Simulation summary

We ran r2SCAN on LaYCoN₃ (Imm2, no. 44) and found that its volume of the conventional unit cell is 163.8 Å³ and its number of atoms in the cell is 12.